DFT results

Formula, Space group, Functional, Remark, Magnetic moment [μB/formula unit]
tetragonal SnInLi2, P4/mmm, r2SCAN+rVV10, -, 0.00
orthorhombic CrCuO4, Pnma, r2SCAN+U+rVV10, -, 0.00
rhombohedral GaVO3, R3c, r2SCAN, -, 2.0
trigonal SnLuSbO6, P312, r2SCAN, -, 0.00
monoclinic SnRa3Si3Se, Cm, r2SCAN+rVV10, -, 0.00
B2 MnPd, Pm-3m, WC, not the ground state, 4.37
Ba3AgRu2O9, P-3m1, r2SCAN, -, 0.00
pyrite-type MnSe2, -, r2SCAN, -, 0.00